Simulation summary

* Ba<sub>2</sub>F<sub>34</sub>Mg<sub>11</sub>Sb<sub>2</sub>Tl<sub>2</sub> in #2: r2SCAN meta-GGA average sound velocity v<sub>m</sub> 3.00 km/s, highest acoustic velocity v<sub>max</sub> over all propagation directions 5.08 km/s, minimum sound velocity over all directions 2.52 km/s, polycrystalline specific acoustic impedance ρv_L 22.1 MRayl, κ<sub>min</sub> (Cahill, 300 K) 0.93 W/(m K)